Computed values

O₂Pb in Pnma
functional: r2SCAN
volume of the unit cell: 160.0 Å³
number of atoms in the cell: 12
volume per atom: 13.33 Å³

BaPdCuSi in R3m
functional: vdW-DF
unit cell volume (hexagonal axes, Z = 3): 283.1 Å³
volume per atom: 23.59 Å³

AuGe₂Sr in Cmcm
functional: PET-MAD-S 1.6 (machine-learned potential)
volume of the conventional unit cell: 365.9 Å³
number of atoms in the cell: 16
volume per atom: 22.87 Å³

As₂B₃In₂Sb₃ in Imm2
functional: PBEsol
cell volume: 431.3 Å³
number of formula units Z: 2
volume per atom: 21.56 Å³

rock-salt MgSe in Fm-3m
functional: SCAN
conventional cell volume: 163.4 Å³
number of atoms in the cell: 8

InSnO2 in R-3m
functional: PBEsol
unit cell volume (hexagonal axes, 12 atoms): 188.9 Å³
volume per atom: 15.74 Å³

Cu₅Ga₃La₂ in P4mm
functional: r2SCAN
volume of the unit cell (Z = 1): 180.5 Å³

MgPb₅Se₆ in C2/m
functional: GFN1-xTB (tight binding)
unit cell volume: 600.3 Å³
number of formula units Z: 2
volume per atom: 25.01 Å³

D019 InTi₃ in P6₃/mmc
functional: LAK
cell volume V: 150.3 Å³
number of atoms in the cell: 8
volume per atom: 18.79 Å³

Y5GaTe4 in C2/c
functional: r2SCAN+rVV10
volume of the conventional unit cell: 1142 Å³
number of formula units Z: 4
volume per atom: 28.55 Å³

Ag₇Al₂ in P-3m1
functional: r2SCAN
unit cell volume (9 atoms): 151.9 Å³

O₆Ti₂Zr in Cm
functional: r2SCAN
unit cell volume: 208.1 Å³
number of formula units Z: 2
volume per atom: 11.56 Å³